DFT results

Calculations on half-Heusler MgPtSb with PET-OMAD-S (machine-learned potential) yield a directionally averaged linear coefficient of thermal expansion (CTE) at 300 K of 13.23 ppm/°C, a Grüneisen parameter at 300 K of 1.978, an isobaric heat capacity at 300 K of 72.75 J/(mol K) and a S(298.15 K) of 109.86 J/(mol K).

With r²SCAN, we obtain for orthorhombic CaNi$_{2}$Sn (space group Pmma) an E$_{hull}$ of 44 meV/atom, an atomization energy per atom of 3.99 eV per atom, a density of states at the Fermi energy of 0.78 per eV per atom, a γ$_{bare}$ of 7.32 mJ/(mol K²), a crystal density of 6.31 g/cm³ and a ΔE$_{f}$ with SOC of -0.334 eV per atom.

Calculations on monoclinic SrAgBiSe$_{3}$ (space group P2$_{1}$/m) with r2SCAN+rVV10 yield a heat capacity C$_{v}$ at 50 K of 77.4 J/(mol K), a heat capacity C$_{v}$ at 100 K of 122.4 J/(mol K), a heat capacity C$_{v}$ at 200 K of 142.2 J/(mol K), a heat capacity C$_{v}$ at 298 K of 146.4 J/(mol K), a heat capacity C$_{v}$ at 600 K of 148.8 J/(mol K) and a heat capacity C$_{v}$ at 1000 K of 149.4 J/(mol K).

With r²SCAN, we obtain for Nb4Sn3 (space group I4/mmm) an E$_{hull}$ of 42 meV/atom, an atomization energy per atom of 5.22 eV per atom, a density of states at the Fermi energy of 0.67 per eV per atom, a γ$_{bare}$ of 10.99 mJ/(mol K²), a crystal density of 8.80 g/cm³ and a ΔE$_{f}$ with SOC of -0.146 eV per atom.

Calculations on hexagonal Ba$_{2}$Sr$_{3}$In$_{5}$Sn (space group P$\bar{6}$m2) with r²SCAN yield an E$_{hull}$ of 68 meV/atom, an atomization energy per atom of 2.85 eV per atom, a density of states at the Fermi energy of 0.31 per eV per atom, a γ$_{bare}$ of 8.0 mJ/(mol K²), a crystal density of 5.44 g/cm³ and a ΔE$_{f}$ with SOC of -0.603 eV per atom.

Calculations on cubic ordered Ba$_{0.5}$Sr$_{0.5}$Mg$_{2}$ (space group F$\bar{4}$3m) with r²SCAN yield an E$_{hull}$ of 8 meV/atom, an atomization energy per atom of 1.87 eV per atom, a density of states at the Fermi energy of 0.97 per eV per atom, a γ$_{bare}$ of 6.84 mJ/(mol K²) and a crystal density of 2.72 g/cm³.

With r²SCAN, we obtain for orthorhombic Ba$_{6}$Zn$_{2}$In (space group Immm) an E$_{hull}$ of 33 meV/atom, an atomization energy per atom of 2.17 eV per atom, a density of states at the Fermi energy of 0.67 per eV per atom, a γ$_{bare}$ of 14.31 mJ/(mol K²) and a crystal density of 4.41 g/cm³.

Calculations on monoclinic Ba$_{2}$Rh$_{2}$Sn$_{3}$ (space group C2/m) with r²SCAN yield an E$_{hull}$ of 89 meV/atom, an atomization energy per atom of 4.16 eV per atom, a density of states at the Fermi energy of 0.43 per eV per atom, a γ$_{bare}$ of 7.07 mJ/(mol K²), a crystal density of 7.46 g/cm³ and a ΔE$_{f}$ with SOC of -0.625 eV per atom.

With r²SCAN, we obtain for tetragonal Sr$_{2}$MgAu$_{3}$Sn$_{4}$ (space group P$\bar{4}$m2) an E$_{hull}$ of 42 meV/atom, an atomization energy per atom of 3.45 eV per atom, a density of states at the Fermi energy of 0.35 per eV per atom, a γ$_{bare}$ of 8.3 mJ/(mol K²), a crystal density of 8.30 g/cm³ and a ΔE$_{f}$ with SOC of -0.599 eV per atom.

With r²SCAN, we obtain for monoclinic Sc$_{3}$Cu$_{2}$Ge$_{4}$ (space group C2/m) an E$_{hull}$ of 39 meV/atom, an atomization energy per atom of 4.57 eV per atom, a density of states at the Fermi energy of 0.28 per eV per atom, a γ$_{bare}$ of 5.85 mJ/(mol K²) and a crystal density of 5.99 g/cm³.

Calculations on Cu6SeS3Cl4 (space group R3) with PBEsol+DMFT yield a Sommerfeld coefficient of 22.09 mJ/(mol K²).

With PBEsol+DMFT, we obtain for orthorhombic Ni$_{5}$Cu$_{2}$ (space group Immm) a Sommerfeld coefficient of 111.37 mJ/(mol K²).